First-principles data

SnCu (P6/mmm) by DFT-LDA => average DOS within approximately ±0.2 eV of the Fermi level 0.385 states/eV per atom, ΔE relative to P63/mmc 115.2 meV per atom
Sc2AsSe (Pmmn) by r2SCAN meta-GGA => average DOS within approximately ±0.2 eV of the Fermi level 0.383 states/eV per atom, arithmetic mean of the Voigt and Reuss shear moduli 58.50 GPa, VRH-averaged elastic modulus E 143.5 GPa, VRH Poisson's ratio 0.226, speed of sound (longitudinal, polycrystalline) 5.789 km s⁻¹, transverse wave speed c_T in a polycrystalline solid 3.443 km s⁻¹